First-principles data

Q: What does rev-vdW-DF2 give for Mo₂S₃Se (P2₁/m)?
A: The unit cell volume is 222.6 Å³ and the number of formula units Z is 2.

Task: estimate the PBE result for fcc Co.
Answer: unit cell volume (4 atoms) 43.40 Å³

Task: estimate the HSE06 result for Ru2C (Pnnm).
Answer: unit cell volume 66.36 Å³, number of formula units Z 2 and volume per atom 11.06 Å³

Q: What does HSE06 give for LaAg4Al2 (I4/mmm)?
A: The unit cell volume (14 atoms) is 273.7 Å³.

Task: estimate the PBE result for Gd₂MoO₄N (P1̄).
Answer: unit-cell volume (16 atoms) 226.7 Å³

Q: What does PBEsol give for Ca₂IrO₄ (Cmmm)?
A: The volume of the conventional unit cell is 196.9 Å³ and the number of atoms in the cell is 14.

Q: What does r²SCAN+D4 give for HfTi2S6 (P-31m)?
A: The unit-cell volume is 185.5 Å³ and the number of formula units Z is 1.

Task: estimate the PBEsol result for Ca₂SnGeAs₄ (I4̄).
Answer: conventional cell volume 424.9 Å³ and number of formula units Z 2

Q: What does r²SCAN+rVV10 give for Zr3N3I2 (Immm)?
A: The cell volume is 332.0 Å³, the number of formula units Z is 2 and the volume per atom is 20.75 Å³.

Q: What does r²SCAN+rVV10 give for La3CrSe6 (Pnnm)?
A: The unit cell volume is 1012 Å³ and the number of atoms in the cell is 40.

Task: estimate the PET-OMAD-S+D3(BJ) (machine-learned potential) result for Pb3LaTa3O12 (R3m).
Answer: unit-cell volume (hexagonal axes) 742.7 Å³ and number of atoms in the cell 57

Q: What does r2SCAN give for Ba3MgS3Cl2 (P63/mcm)?
A: The unit cell volume is 467.6 Å³, the number of atoms in the cell is 18 and the volume per atom is 25.98 Å³.

Q: What does r²SCAN+U give for LiZnCoF₆ (P4₂nm)?
A: The unit cell volume is 194.4 Å³ and the number of formula units Z is 2.

Q: What does r2SCAN give for La₂InN (P6₃/mmc)?
A: The conventional cell volume is 206.1 Å³, the number of formula units Z is 2 and the volume per atom is 25.76 Å³.

Task: estimate the r2SCAN result for Li₃Cu(SO₄)₂·2H₂O (P1).
Answer: cell volume 208.4 Å³ and number of atoms in the cell 20

Q: What does r²SCAN+U give for Rb₂NaNpF₆ (C2/m)?
A: The unit-cell volume (Z = 2) is 370.0 Å³.

Task: estimate the r²SCAN+D3(BJ) result for Hf2TiSnS8 (P2/m).
Answer: unit cell volume (Z = 1) 261.0 Å³

Q: What does r²SCAN+rVV10 give for Sc₃Co₆CdIn₂ (C2/m)?
A: The volume of the unit cell is 345.3 Å³ and the number of formula units Z is 2.

Task: estimate the PBEsol result for AlTe (Fm3̄m).
Answer: unit cell volume 193.4 Å³ and number of atoms in the cell 8

Q: What does PBEsol give for Y2GaN3 (I4/mmm)?
A: The volume of the unit cell is 156.8 Å³ and the number of formula units Z is 2.

Task: estimate the PBEsol result for In2Ga3Sb3N8 (Pm).
Answer: volume of the unit cell (16 atoms) 237.3 Å³ and volume per atom 14.83 Å³

Q: What does PBE+D3(BJ) give for TaRe₃S₆Te₂ (P6̄m2)?
A: The unit-cell volume is 227.8 Å³ and the number of atoms in the cell is 12.

Q: What does rev-vdW-DF2 give for Ge₃Ti₅C₅Sn₃ (P3m1)?
A: The unit cell volume is 277.9 Å³ and the number of formula units Z is 1.

Q: What does r²SCAN+rVV10 give for BPH₄ (Pmma)?
A: The unit cell volume is 119.5 Å³ and the number of atoms in the cell is 12.